First-principles data

r2SCAN gives RuCu₂Be₃ [P3̄m1] a unit cell volume (6 atoms) of 59.40 Å³.
rev-vdW-DF2 predicts that SrPt₄In [F4̄3m] has a unit cell volume of 456.3 Å³ and a number of atoms in the cell of 24.
r²SCAN+D4 predicts that Bi₂GeTe₄ [R3m] has a unit cell volume (hexagonal axes) of 693.0 Å³ and a number of atoms in the cell of 21.
HSE06 predicts that RbKH₂I₄ [I222] has a unit cell volume (16 atoms) of 606.9 Å³.
r2SCAN gives Ba₆SnGe₂ [Immm] a unit cell volume of 1518 Å³, a number of formula units Z of 4 and a volume per atom of 42.16 Å³.
r2SCAN predicts that Y2ZrO5 [C2/m] has a unit cell volume (32 atoms) of 439.4 Å³.
PBEsol gives Ir₂ZnAl [Fm3̄m] a unit cell volume of 213.4 Å³ and a number of formula units Z of 4.
r2SCAN predicts that CsSrPO4 [P21/m] has a unit cell volume (14 atoms) of 259.1 Å³.
r²SCAN-L predicts that Cs₂NaAsCl₆ [Fm3̄m] has a unit cell volume of 1139 Å³ and a number of formula units Z of 4.
r2SCAN predicts that Al2SiTe [P-3m1] has a unit cell volume of 213.5 Å³, a number of atoms in the cell of 8 and a volume per atom of 26.69 Å³.
r²SCAN+rVV10 predicts that Ca(OH)Br [P6₃mc] has a unit cell volume (8 atoms) of 136.8 Å³.
PET-OMat-S (machine-learned potential) predicts that Sb [P6₃/mmc] has a unit cell volume of 61.12 Å³ and a number of atoms in the cell of 2.
PET-OMAD-S (machine-learned potential) predicts that marcasite-type RuAs₂ has a unit cell volume of 99.67 Å³ and a number of atoms in the cell of 6.
r2SCAN gives Pt [I4/mmm] a unit cell volume of 30.94 Å³ and a number of atoms in the cell of 2.
r2SCAN predicts that GaSc₂N₃ [Amm2] has a unit cell volume of 304.5 Å³ and a number of atoms in the cell of 24.
mBEEF predicts that SrCaAg₂Ni₂Si₄ [C222] has a unit cell volume of 351.6 Å³ and a number of formula units Z of 2.